Simulation summary

We ran r2SCAN on Ni5 Rh2 Zn1 [Fmmm] and found that its reflectivity (450 nm) is 65 %, its reflectivity (550 nm) is 67 %, its reflectivity (633 nm) is 71 % and its reflectivity (650 nm) is 71 %.
When Ga10 La2 Rh1 [I4/mmm] is calculated with r2SCAN, the reflectivity (450 nm) is 58 %, the reflectivity (550 nm) is 61 %, the reflectivity (633 nm) is 62 % and the reflectivity (650 nm) is 62 %.